Simulation summary

1. (1 0 0)-oriented Sc6Rh8Ir8Ge7 surface [No. 225]: r²SCAN surface energy 1.9 J/m2
2. Sn2H6Cl5SeTa [No. 36]: r2SCAN+D3(BJ) hole mass (harmonic mean over directions) 3.220 m_e
3. Sr6ZrO8 [Fm-3m], Li on Sr's site: DD-RSH-CAM transition level above valence band (+1/0) 2.17 eV, transition level below conduction band (+1/0) 4.75 eV, transition level above valence band (0/-1) 2.29 eV, transition level below conduction band (0/-1) 4.63 eV
4. CsScUS5 [No. 63]: HSE06 calculated least direct gap 2.43 eV
5. PbZnTe2 [No. 160], temperature: 300: r2SCAN+rVV10 lattice thermal conductivity in its best direction at 300 K by the Boltzmann equation in r2SCAN 2.07 W/(m K), mean lattice thermal conductivity with one isotope of each element at 300 K by the Boltzmann equation in r2SCAN 1.79 W/(m K), share of the heat-carrying phonons' scattering that is by four-phonon collisions at 300 K by the Boltzmann equation in r2SCAN 14.2 %, free path beyond which half of the heat is carried at 300 K by the Boltzmann equation in r2SCAN 20.1 nm, lattice thermal conductivity along a at 300 K by the Boltzmann equation in r2SCAN 2.07 W/(m K), lattice thermal conductivity along b at 300 K by the Boltzmann equation in r2SCAN 2.07 W/(m K)
6. portlandite Ca(OH)2: r2SCAN+rVV10 and r2SCAN electron Frohlich coupling 2.66, electron polaron binding 190 meV, electron polaron mass 0.85 m_e, hole Frohlich coupling 5.46, hole polaron binding 406 meV, mean longitudinal polar phonon 69 meV
7. Ti4Ir3 [No. 148]: HSE06 density of states within about 0.4 eV of the Fermi level 0.707 states/eV per atom
8. C28H30N4NiO8 [No. 2]: HSE06 calculated least direct gap 3.62 eV
9. ordered Hf0.5Zr0.5O2 [No. 109], holes: r2SCAN + spin-orbit coupling highest power factor over relaxation time (300 K) 5.8 ×10¹⁰ W/(m K² s), highest power factor over relaxation time (600 K) 16 ×10¹⁰ W/(m K² s), highest power factor over relaxation time (900 K) 31 ×10¹⁰ W/(m K² s)
10. Mg2TeF2 [I4/mmm]: LDA density of states within about 0.2 eV of the Fermi level 0.124 states/eV per atom
11. PaUSbN2 [No. 107]: r²SCAN states at Fermi level with spin-orbit coupling 0.29 per eV per atom
12. Mn2CoPd9 [No. 123]: r²SCAN net moment 1.1 μB/atom
13. CaPd4Al8 [No. 139]: r²SCAN field gradient Vzz (Ca) 0.86 ×10²¹ V/m², field gradient's asymmetry (Ca) 0.00, quadrupole coupling size (Ca) 0.845 MHz, highest NQR line (Ca) 0.181 MHz, field gradient Vzz (Pd) -5.39 ×10²¹ V/m², field gradient's asymmetry (Pd) 0.21
14. RbLiTe [No. 129]: DD-PBE0 calculated band gap 3.7 eV
15. Sc2Mo3O12 [No. 60], oxygen-site nitrogen (N_O), 8d: 0.03, 0.32, 0.42: r2SCAN with HSE06 band edges zero phonon line (electron capture at charge 0) 2.74 eV, relaxation energy (electron capture at charge 0) 1.07 eV, mean phonon energy (electron capture at charge 0) 79 meV, lower bound on the Huang Rhys factor (electron capture at charge 0) 13.4, classical barrier to nonradiative capture (electron capture at charge 0) 0.66 eV, emission peak if radiative (electron capture at charge 0) 1.68 eV
16. ordered Mg3PdAl0.5Ga0.5 [No. 25], uniaxial strain ε = +0.5% along [010]: SevenNet-0 (machine-learned potential) (remark: doubtful: it relaxed to a cell whose proportions differ from the given one's by over 8%) volume 20 Å³/atom
17. CoMoO3(SeO3)·H2O [P-1]: r2SCAN+U bulk over shear modulus 1.82, longitudinal sound speed 4.94 km/s, transverse sound speed 2.79 km/s, mean sound speed 3.10 km/s, Debye temperature 411 K, minimum lattice thermal conductivity 1.2 W/(m K)
18. KInBiH [No. 156]: LDA elastic constant C33 21.22 GPa, elastic constant C44 14.72 GPa, Poisson's ratio (Hill average) 0.244, longitudinal speed of sound in a polycrystal 2.768 km/s, transverse speed of sound in a polycrystal 1.611 km/s, elastic Debye temperature 178.0 K
19. α-LiUO2(AsO4): r2SCAN + spin-orbit coupling valence spin splitting 0.00 meV, valence spin splitting coefficient α 0.00 eV Å, conduction spin splitting 0.00 meV, conduction spin splitting coefficient α 0.00 eV Å
20. Ag5Sn3 [Cmcm]: r²SCAN mean Bader charge (Ag) -0.17 e, mean Bader charge (Sn) 0.28 e
21. CuZnPtO4 [No. 74]: r²SCAN energy of formation -1.0 eV/atom
22. LaMgAl4 [No. 191]: r²SCAN elastic constant (C11) 122 GPa, elastic constant (C12) 64.2 GPa, elastic constant (C13) 29.7 GPa, elastic constant (C33) 118 GPa, elastic constant (C44) 50.1 GPa
23. Y3Al2Ge4 [No. 12]: r²SCAN interband ε2 (3 eV) 17, interband ε2 (5 eV) 10
24. CaTl3 [Pm-3m], (311) surface, 7.2 Å film: HSE06 (remark: doubtful: it includes the strain energy of another functional's geometry) surface energy 0.5 J/m2
25. TiPdCuGa [F-43m]: HSE06 density of states within about 0.2 eV of the Fermi level 0.298 states/eV per atom, mean Fermi velocity 4.347 10⁵ m/s, shear modulus (Hill average) 38.24 GPa, Young's modulus (Hill average) 106.2 GPa, elastic constant C11 168.4 GPa, elastic constant C12 152.5 GPa
26. CrMo2Te6 [No. 12]: r2SCAN+rVV10 electrons per atom (filled shells, Cr 3d) 4.9, band centre from the Fermi level (filled shells, Cr 3d) -1.97 eV, electrons per atom (filled shells, Mo 4d) 5.4, band centre from the Fermi level (filled shells, Mo 4d) -2.55 eV, electrons per atom (filled shells, Te 5s) 1.8, band centre from the Fermi level (filled shells, Te 5s) -11.35 eV
27. YAg2GaS4 [No. 1], yttrium-site magnesium (Mg_Y), Wyckoff site 1a, x = 0.38, y = 0.59, z = 0.97: HSE06 transition level above valence band (+1/0) 0.24 eV, transition level below conduction band (+1/0) 1.51 eV, transition level above valence band (0/-1) 0.34 eV, transition level below conduction band (0/-1) 1.42 eV
28. (01-12)-oriented ordered Ba0.5Ca0.5AgAs surface [No. 164], top layer Ag, then As, from the bulk band edges: HSE06 surface electron affinity 2.4 eV
29. Sr2ScSbO6 [P21/c]: r²SCAN energy of formation -3.0 eV/atom
30. Ag7Zr6F31 [R-3]: r²SCAN energy of formation -3.2 eV/atom
31. YAg6F12 [No. 148]: HSE06 calculated band gap 0.3 eV
32. ScSbSe3 [R3m]: r2SCAN+rVV10 energy above hull 41 meV/atom, cohesive energy 4.11 eV/atom, density 5.26 g/cm³, formation energy with spin-orbit coupling -1.087 eV/atom